Simulation summary

Ti3Co5B2 [P4/mbm]
functional: DFT-PBE
calculated energy band gap: 0.00 eV

Al1 As4 Ga2 In1 [Pm]
functional: DFT-PBEsol
calculated energy band gap: 0.46 eV

Co1 F6 K1 Rb2 [Fm3̄m]
functional: DD-r²SCANH with spin-orbit coupling
calculated energy band gap: 10.47 eV

H1 Rb1 S2 V2 [P4/mmm]
functional: DFT-r2SCAN
calculated energy band gap: 0.33 eV

fluorite-type SrCl2 [Fm-3m]
functional: GW (G0W0@PBE)
calculated energy band gap: 7.67 eV
measured: band gap 7.5 eV

Al1 As4 Ga3 [Pmm2], biaxial ε∥ = +2%, (100) plane
functional: HSE06@PBE
calculated energy band gap: 1.18 eV
measured: Ga0.75Al0.25As (alloy, F-43m): band gap 1.81 eV (film, 300 K, direct, reflectivity)

ellisite (Tl₃AsS₃) [R3m]
functional: DFT-HSE06
calculated energy band gap: 1.54 eV

cubic double perovskite Rb₂NaBiF₆
functional: DD-r²SCANH with spin-orbit coupling
calculated energy band gap: 8.08 eV

Ag1 I1 [P6₃/mmc]
functional: DFT-HSE06
calculated energy band gap: 1.98 eV
measured: Ag1 I1 (phase not stated): band gap 2.8 eV (direct)

Fe1 Sb1 Tc2 [Fm3̄m]
functional: DFT-PBE
calculated energy band gap: 0.00 eV

F3 Mn1 [C2/c]
functional: DFT-HSE06
calculated energy band gap: 2.31 eV

HfIr2Pt [P-3m1]
functional: DFT-r2SCAN
calculated energy band gap: 0.00 eV